Simulation summary

At the r²SCAN level, Ca12Al14O33 (space group I-4) shows a bulk modulus B of 106 GPa.
According to PET-OMAD-S (machine-learned potential), W2GaP (space group P4mm) has an atomic volume of 14.4 Å3/atom.
At the r²SCAN level, TiIrCu (space group P63/mmc) shows a G of 79 GPa and a Young's modulus E of 212 GPa.
According to HSE, Ho(Ca) in CaLaGa3S7 (space group P2_1) (remark: 4f levels left out) has an E(−/+) - E_VBM of 2.80 eV and an E_CBM - E(−/+) of 0.53 eV.
At the SevenNet-0 (machine-learned potential) level, Sn2Ge3 (space group C2/m) shows an atomic volume of 28.7 Å3/atom.
At the r²SCAN level, BaCdBiF (space group P4/nmm) shows a hole effective mass m_h* harmonically averaged over directions of 0.281 mₑ.
At the r²SCAN and r²SCAN+rVV10 level, C8H6O5Zn (space group C2/c) shows a highest polar LO phonon frequency of 3360 cm^-1.
At the SCAN+rVV10 level, BaRhIrSi2 (space group I-4m2) shows an atomic volume of 20.0 Å3/atom.
At the GGA-PBEsol level, BeAl2Te4 (space group I-4) (remark: without LO-TO splitting) shows a highest optical phonon frequency at Γ of 461 cm^-1.
At the r²SCAN level, ZrCoNi2 (space group P4/mmm) shows a bulk modulus B of 180 GPa.
At the r²SCAN level, SrMgAu (space group P-62m) shows a density of states at the Fermi level of 0.62 per eV per atom.
According to HSE, Zn4S2TeSe (space group I-4) (superlattice with a 1 + 1 repeat) has an atomic volume of 22.8 Å3/atom.